Simulation summary

At the DFT (r2SCAN) level, Cr3B4 (Immm, no. 71) (nonmagnetic calculation) shows a shear modulus G of 229 GPa and a modulus of elasticity in tension of 554 GPa.